Calculated properties

Task: estimate the r2SCAN result for Mg3Pt2 (space group P-3m1).
Answer: formation energy -0.75 eV per atom

Task: estimate the r2SCAN result for Cu2MgSnSe4 (space group I-4).
Answer: field gradient Vzz (Mg) -0.024 ×10²¹ V/m², field gradient's asymmetry (Mg) 0.00, quadrupole coupling size (Mg) 0.114 MHz, highest NQR line (Mg) 0.034 MHz, field gradient Vzz (Sn) -0.104 ×10²¹ V/m² and field gradient's asymmetry (Sn) 0.00

Task: estimate the r2SCAN result for Rh5Ir2Pt (space group I4/mmm).
Answer: bulk modulus 302 GPa

Task: estimate the HSE06 result for Al on Ge's site next to Si on Ge's site in α-quartz GeO2 (space group P3121).
Answer: transition level above valence band (+1/0) 0.45 eV, transition level below conduction band (+1/0) 5.02 eV, transition level above valence band (0/-1) 1.49 eV and transition level below conduction band (0/-1) 3.97 eV

Task: estimate the HSE06 result for C substituting for N (CN) in Mg3WN4 (space group Pmn2_1) (Wyckoff 4b, (x, y, z) = (0.23, 0.68, 0.6)).
Answer: transition level above valence band (+1/0) 0.90 eV, transition level below conduction band (+1/0) 3.93 eV, transition level above valence band (0/-1) 1.68 eV and transition level below conduction band (0/-1) 3.14 eV

Q: What does HSE06 give for the (001) Y4CTe2 surface (space group C2/m) (21.8 Å thick) (remark: doubtful: it includes the strain energy of another functional's geometry)?
A: The surface energy is 0.51 J/m².

Task: estimate the r2SCAN with HSE06 band edges result for a Sb vacancy (VSb) in Ba3MgSb2O9 (space group P6_3/mmc).
Answer: zero phonon line (hole capture at charge -2) 2.57 eV, relaxation energy (hole capture at charge -2) 1.62 eV, mean phonon energy (hole capture at charge -2) 27 meV, lower bound on the Huang Rhys factor (hole capture at charge -2) 59.3, classical barrier to nonradiative capture (hole capture at charge -2) 0.14 eV and emission peak if radiative (hole capture at charge -2) 0.95 eV

Q: What does r2SCAN give for the (10-12) Mn3Fe2Si3 surface (space group P6_3/mcm) (slab: large)?
A: The adsorption energy of O by r2SCAN is -1.002 eV.

Task: estimate the r2SCAN result for La10Ge3Bi3 (space group P-62m).
Answer: magnetic moment 0.30 μB per atom

Task: estimate the r2SCAN result for Ta3O7F (space group Cmmm).
Answer: electron density of states mass 0.66 m_e, effective density of conduction states at 300 K 1.3e+19 per cm³, distance to the next conduction band 0.57 eV, hole mass 2.9 m_e, hole density of states mass 8.9 m_e and effective density of valence states at 300 K 6.7e+20 per cm³

Q: What does r2SCAN give for Rb2Pb(CO3)2 (space group R-3m)?
A: The electron effective mass is 0.68 electron masses.

Q: What does r2SCAN + spin-orbit coupling give for hole transport in BaAuGa (space group P2_13) (remark: The undoped crystal's own electrons and holes change the coefficient by 10 μV/K or more up to 10²¹ per cm³ at 300 K, up to 10²¹ at 600 K and up to 10²¹ at 900 K, and the second set's often at heavier doping and lower temperature too. Those values hang on the overlap, and on giving electrons and holes the same relaxation time. r2SCAN can close a real gap. HSE06 gives these bands no gap)?
A: The Seebeck coefficient at 900 K (doping 1e+18 per cm³) is 33 μV/K, the Seebeck coefficient at 900 K (doping 1e+19 per cm³) is 33 μV/K, the Seebeck coefficient at 900 K (doping 1e+20 per cm³) is 34 μV/K and the Seebeck coefficient at 900 K (doping 1e+21 per cm³) is 43 μV/K.

Task: estimate the HSE06 result for Ag2PdP2O7 (space group C2/c).
Answer: calculated band gap 3.14 eV

Task: estimate the r2SCAN result for Ba12CaAg5 (space group Immm).
Answer: nearest neighbours (Ag–Ag) 2.90 Å, nearest neighbours (Ba–Ag) 3.39 Å and nearest neighbours (Ba–Ca) 4.20 Å

Task: estimate the r2SCAN+rVV10 result for ordered Cs0.5Rb0.5Po2 (space group P4/mmm).
Answer: plasma frequency 6.54 eV, rms Fermi velocity 15.5 ×10⁵ m/s, resistivity times mean free path 19.1 ×10⁻¹⁶ Ω m², lowest plasma frequency 0.47 eV, highest plasma frequency 8.01 eV and resistivity times mean free path along best axis 12.9 ×10⁻¹⁶ Ω m²

Task: estimate the HSE06 result for Cu2InBS4 (space group I-4).
Answer: magnetic moment 0.00 μB per atom

Q: What does r2SCAN give for Y2Zr8O19 (space group P-4m2)?
A: The formation energy is -3.68 eV per atom.

Q: What does r2SCAN give for Sr2Cu3Zn2 (space group C2/m)?
A: The width of hyperbolic range is 0.00 eV and the mean interband ε2 from 800 to 2500 nm is 32.

Q: What does r2SCAN give for AgZn4Ga5 (space group C2/m)?
A: The calculated band gap is 0.00 eV.

Q: What does r2SCAN+U give for Cu3ZnNi4O12 (space group Im-3)?
A: The field gradient Vzz (Cu) is -11.8 ×10²¹ V/m², the field gradient's asymmetry (Cu) is 0.24, the quadrupole coupling size (Cu) is 62.7 MHz, the highest NQR line (Cu) is 31.6 MHz, the field gradient Vzz (Zn) is 0.00 ×10²¹ V/m² and the field gradient Vzz (Ni) is -1.70 ×10²¹ V/m².

Task: estimate the r2SCAN result for MgIr4 (space group I4/m).
Answer: states at the Fermi level 0.56 per eV per atom

Q: What does r2SCAN give for BaCoC (space group Pnma)?
A: The magnetic moment is 0.00 μB per atom.

Q: What does r2SCAN + spin-orbit coupling give for SbB3O6 (space group C2)?
A: The r2SCAN gap with the coupling is 4.43 eV.

Task: estimate the r2SCAN result for Rh5PdSn3 (space group P6_3/mcm).
Answer: nearest neighbours (Rh–Sn) 2.57 Å, nearest neighbours (Pd–Pd) 2.77 Å and nearest neighbours (Rh–Rh) 2.77 Å